HSE06 hybrid DFT gives the (001) surface of Ba2Cu2Cd2S5 (C2/m) (ending in half a plane of S over S and Ba, from the bulk band edges) a surface ionization energy of 6.06 eV.

r2SCAN meta-GGA predicts that CaCoN3 (11-1) (C2/m) (terminated by N over N and CaCoN, from the bulk band edges) has a surface ionization energy of 3.56 eV.

HISS gives a 2D sheet of In2TeSe (Cm) (N = 4 layers) (remark: doubtful) a surface ionization energy of 5.68 eV.

v2-sregTM gives a (001) film of MnAsSe (about 8 Å thick (on the ordered crystal's own axes), with Bi for the outermost As) (remark: doubtful) an ionization energy of 4.43 eV.

r2SCAN meta-GGA predicts that ThNiSn (111) (F-43m) (terminated by Sn over Ni, from the bulk band edges) has a surface ionization energy of 4.64 eV.

r2SCAN meta-GGA gives Li8TaNb7O24 (10-10) (R3) (terminated by 4 O over Li4TaNb3O4, from the bulk band edges) a surface ionization energy of 7.71 eV.

HSE06 hybrid DFT gives chalcopyrite silver indium selenide (110) (terminated by AgInSe2 over AgInSe2, from the bulk band edges) a surface ionization energy of 5.95 eV.

r2SCAN+rVV10 gives 2H-tungsten ditelluride (0001) (P63/mmc) a surface ionization energy of 4.89 eV.